r²SCAN with spin-orbit coupling, self-consistent run on hexagonal Hf3V2Ge3 (hafnium vanadium germanide) (P6_3/mcm) finished: self-consistent r2SCAN magnetocrystalline anisotropy constant K = -3.853 MJ/m³, MAE per magnetic atom (r2SCAN, self-consistent) = -1.622 meV